{"compound": "Fe2Mn3", "space_group": "P4/mmm, #123", "method": "LDA", "density of states within about 0.2 eV of the Fermi level [states/eV per atom]": 1.337, "spin polarisation near the Fermi level [%]": 53.49, "largest spin moment on one atom [μB]": 1.668}
{"compound": "Zr4HfCN4", "space_group": "R3m, #160", "system": "ε_[1-100] = +1%, uniaxial", "method": "PBEsol", "density of states within about 0.2 eV of the Fermi level [states/eV per atom]": 0.305, "energy relative to the unstrained cell [meV/atom]": 1.279, "uniaxial stress, positive in tension [GPa]": 3.695}